At the r²SCAN level, SmNiB4 (I4/mmm) shows a shear modulus of 153 GPa, a Young's modulus of 363 GPa, a Poisson ratio of 0.19, a density of 6.78 g/cm³, a hydrostatic bulk modulus of 194 GPa and a universal anisotropy index of 0.12.